[r²SCAN] Ba2Cu3P4 in Ibam: energy above hull (E_hull) = 0.0 meV atom⁻¹, cohesion energy = 3.99 eV per atom, Fermi-level density of states = 0.28 per eV per atom, bare electronic specific heat coefficient γ = 6.03 mJ/(mol K²), mass density = 5.47 g/cm3